Computed values

Task: estimate the r²SCAN result for Ca2AgWO6 (P21/c) (remark: has imaginary modes).
Answer: lowest phonon frequency ω_min (imaginary shown as negative) -176 cm^-1 and ω_max 798 cm^-1

Task: estimate the r2SCAN+rVV10 result for CsGaBr4 (Pnma) (remark: has imaginary modes).
Answer: lowest phonon frequency ω_min (imaginary shown as negative) -13 cm^-1, ω_max 301 cm^-1 and highest zone-centre LO frequency 301 cm^-1

Q: What does r2SCAN+U give for MnTiO3 (Pnma) (remark: has imaginary modes)?
A: The lowest phonon frequency ω_min (imaginary shown as negative) is -72 cm^-1 and the ω_max is 775 cm^-1.

Q: What does r²SCAN give for Mg2OsH6 (Fm-3m) (remark: has imaginary modes)?
A: The lowest phonon frequency ω_min (imaginary shown as negative) is -116 cm^-1 and the ω_max is 2152 cm^-1.

Task: estimate the r²SCAN result for RbSc(SO4)2 (P-3m1) (remark: has imaginary modes).
Answer: lowest phonon frequency ω_min (imaginary shown as negative) -81 cm^-1, ω_max 1298 cm^-1 and highest zone-centre LO frequency 1298 cm^-1

Task: estimate the r2SCAN+rVV10 result for BiIn2S4 (Imma) (remark: has imaginary modes).
Answer: lowest phonon frequency ω_min (imaginary shown as negative) -24 cm^-1 and ω_max 297 cm^-1

Q: What does r²SCAN give for Ca4PrO(BO3)3 (Cm) (remark: has imaginary modes)?
A: The lowest phonon frequency ω_min (imaginary shown as negative) is -22 cm^-1, the ω_max is 1357 cm^-1 and the highest zone-centre LO frequency is 1357 cm^-1.

Task: estimate the r²SCAN result for Pt12Si5 (I4/m) (remark: has imaginary modes).
Answer: lowest phonon frequency ω_min (imaginary shown as negative) -64 cm^-1 and ω_max 421 cm^-1